Calculated properties

crystal & space group & system & functional & remark & result \\
\hline
LuPtAl & Pnma & - & r²SCAN & - & electrons per atom (filled shells, Lu 5d) 2.1; band centre from the Fermi level (filled shells, Lu 5d) -3.13 eV; electrons per atom (filled shells, Lu 4f) 14; band centre from the Fermi level (filled shells, Lu 4f) -5.06 eV; electrons per atom (filled shells, Pt 5d) 9.0; band centre from the Fermi level (filled shells, Pt 5d) -4.16 eV \\
amorphous B13Co15Fe72 & - & - & r²SCAN & a learned potential made the glass & density 7.62 g/cm³ \\
BaMg2Si2 & P4/nmm & - & r²SCAN & - & calculated band gap 0.00 eV \\
CaLa2CoO6 & P-1 & - & r2SCAN+U & - & energy above hull 43 meV/atom; density 6.13 g/cm³ \\
Cs2MnBr4Cl2 & I4/mmm & - & r2SCAN+U+rVV10 & - & energy above hull 46 meV/atom; density 4.18 g/cm³ \\
Ca2PtInO6 & P2_1/c & - & r²SCAN & - & volume 12.2 Å³/atom \\
PbGe4O9 & C2 & - & MACE-MPA-0 (machine-learned potential) & - & lowest optical phonon at the zone centre (negative if imaginary) 51.59 cm⁻¹ \\
C14H7NaO8 & P-1 & - & r2SCAN+rVV10 & - & hole mass (at 7° from a) 2.9 m_e; hole mass (at 13° from the normal to the ac plane) 16 m_e; hole mass (at 5° from the normal to the ab plane) 46 m_e \\
alpha-alumina & - & La_Al–Vac_Al complex & HSE & La_Al–v_Al can rearrange into a lower defect & metastable transition level above valence band (-1/-2) 2.45 eV; metastable transition level below conduction band (-1/-2) 5.66 eV \\
Cs2Ba2O3 & P2_1/c & - & r2SCAN+rVV10 & - & bulk modulus 33 GPa \\
Sc5AuGa4 & P4/mmm & - & r²SCAN & - & resistivity times mean free path along worst axis 64.0 ×10⁻¹⁶ Ω m² \\
(11-20)-oriented Ti2CSb surface & R-3m & 6.4 Å thick layer & HISS & - & calculated band gap 0.00 eV \\
Eu3VO5(OH)3 & P2_1/m & - & r²SCAN & - & calculated whole band gap of the insulating spin 2.96 eV \\
PdRhTe & Pnma & - & HSE & - & calculated band gap 0.00 eV \\
PdAu15 & P-6m2 & - & r²SCAN & - & electrons per atom (filled shells, Pd 4d) 9.5; band centre from the Fermi level (filled shells, Pd 4d) -2.04 eV; electrons per atom (filled shells, Au 5d) 9.8; band centre from the Fermi level (filled shells, Au 5d) -4.18 eV \\
CuIrNi2Al4 & Pmm2 & - & GGA-PBEsol & - & volume 12.5 Å³/atom \\